Crystal; Symmetry; Method; Remark; Magnetic moment [μB/formula unit]
Sc6WN8; Fm-3m; r²SCAN; -; 0.00
palladium selenide PdSe; P42/m; r²SCAN; -; 0.00
barium scandium oxide Ba3Sc4O9; R-3; r²SCAN; -; 0.00
TaV3C2; Imma; r²SCAN; -; 0.00
intermetallic Hf2MnCo3; P63/mmc; GGA-PBEsol; not the ground state; 0.38
ScHf2ZrOs4; I4/mmm; r²SCAN; -; 0.00
MgZn(CN2)2; I212121; r2SCAN+rVV10; -; 0.00
intermetallic ZrRu2Be; Fm-3m; DFT-LDA; -; 0.00
intermetallic NiIr2; Immm; r²SCAN; -; 0.00
calcium titanium tantalum oxide Ca2TiTaO6; P21/m; r2SCAN+U; -; 0.00
barium iridium aluminum silicide BaIrAl4Si2; P4/mmm; r²SCAN; -; 0.00
BaB2C4; C2; r²SCAN; -; 0.00
BaBi3; Pm-3m; r2SCAN+rVV10; -; 0.00
copper gallium oxide Cu2Ga4O7; C2/m; r2SCAN+U; -; 0.00
InCrO3; R-3; HISS; -; 3.0
HoOF; P63mc; r2SCAN+rVV10; 4f moments left out; 0.00